At the rev-vdW-DF2 level, monoclinic Ta2Te3 [#12] shows a unit-cell volume of 524.4 Å³ and a number of atoms in the cell of 20. At the r2SCAN level, Ca3Au3Ga2 [Cmcm] shows a cell volume (Z = 4) of 724.5 Å³ and a volume per atom of 22.64 Å³. According to PBEsol, Si7C [Pm] has a cell volume V of 137.9 Å³ and a number of atoms in the cell of 8. At the r²SCAN+rVV10 level, hexagonal ordered NbSe1.5S0.5 [#187] shows a volume of the unit cell of 262.6 Å³, a number of atoms in the cell of 12 and a volume per atom of 21.88 Å³. At the r²SCAN+rVV10 level, tetragonal silicon disulfide shows a volume of the conventional unit cell (Z = 4) of 259.7 Å³ and a volume per atom of 21.64 Å³. At the SevenNet-0 (machine-learned potential) level, cubic Cs2NaZnF6 [#225] shows a conventional cell volume of 697.1 Å³ and a number of formula units Z of 4. At the GFN1-xTB (tight binding) level, Al2GaPAs2 [Imm2] shows a conventional cell volume of 264.8 Å³ and a number of formula units Z of 2. At the r²SCAN+rVV10 level, Bi2Se2S [R3m] shows a cell volume V (hexagonal axes, 15 atoms) of 421.5 Å³. According to r2SCAN, hexagonal Rh2SbTe2 [#194] has a volume of the unit cell (10 atoms) of 225.9 Å³. At the HSE06 level, tetragonal Lu2VBiO8 [#82] shows a cell volume V (Z = 2) of 291.4 Å³. According to SevenNet-0 (machine-learned potential), Ti2N2O [Cmc21] has a cell volume V (Z = 4) of 329.8 Å³. According to r²SCAN+rVV10, tetragonal KI2 [#139] has a unit cell volume (12 atoms) of 524.9 Å³. According to r2SCAN, rhombohedral Fe4CoGe2 [#166] has a volume of the conventional unit cell (hexagonal axes, 21 atoms) of 254.7 Å³. According to PET-OMAD-S (machine-learned potential), orthorhombic ordered InP0.5As0.5 [#29] has a cell volume V of 389.4 Å³ and a number of atoms in the cell of 16. According to r2SCAN, hexagonal americium triiodide [#176] has a conventional cell volume (Z = 2) of 317.2 Å³. At the r2SCAN level, Sc2RuGe2 [P4/mbm] shows a volume of the unit cell of 172.4 Å³, a number of atoms in the cell of 10 and a volume per atom of 17.24 Å³. At the r²SCAN+rVV10 level, tetragonal Ag2CdSnS4 [#121] shows a cell volume of 386.9 Å³ and a number of formula units Z of 2. According to MACE-MPA-0 (machine-learned potential), rhombohedral PtNi3Cu3Al [#160] has a cell volume V (hexagonal axes) of 294.1 Å³ and a number of atoms in the cell of 24. At the r²SCAN+rVV10 level, trigonal Sn2Zn2TeSSe2 [#156] shows a unit cell volume of 221.2 Å³ and a number of formula units Z of 1. At the LDA level, trigonal Sn2GeBr6 [#162] shows a unit cell volume (Z = 1) of 270.9 Å³. At the PBE level, orthorhombic Y3Co [#62] shows a unit cell volume (16 atoms) of 415.4 Å³. At the r2SCAN level, monoclinic Rb6Ta5V5O28 [#6] shows a conventional cell volume (Z = 1) of 620.4 Å³. At the PBEsol level, Lu2GaSi2 [Immm] shows a conventional cell volume of 185.3 Å³, a number of formula units Z of 2 and a volume per atom of 18.53 Å³. According to PBEsol, ZnHg2Se3 [Cm] has a volume of the unit cell (12 atoms) of 319.2 Å³. At the SevenNet-l3i5 (machine-learned potential) level, MgScAlO4 [R3m] shows a cell volume (hexagonal axes) of 232.1 Å³ and a number of formula units Z of 3. At the r²SCAN+rVV10 level, Ag2AuI3 [Cmc21] shows a unit cell volume of 775.2 Å³ and a number of atoms in the cell of 24. At the PBE+D3(BJ) level, trigonal ordered WS1.5Se0.5 [#156] shows a unit-cell volume (6 atoms) of 107.9 Å³ and a volume per atom of 17.99 Å³. According to HSE06+D3, bcc iron [#229] has a unit cell volume of 23.86 Å³, a number of atoms in the cell of 2 and a volume per atom of 11.93 Å³. According to r2SCAN, AgAu3Hg4S4 [P-1] has a volume of the conventional unit cell (12 atoms) of 297.4 Å³. At the PBEsol level, orthorhombic Ba2Cd2Au4LiZn [#21] shows a cell volume V (20 atoms) of 474.4 Å³. At the PET-OMat-S (machine-learned potential) level, cubic TiRhCoSn [#216] (remark: not the ground state) shows a unit cell volume of 243.8 Å³ and a number of atoms in the cell of 16. At the PBE level, InAlSe3 [R3c] shows a unit-cell volume (hexagonal axes) of 706.6 Å³, a number of atoms in the cell of 30 and a volume per atom of 23.55 Å³.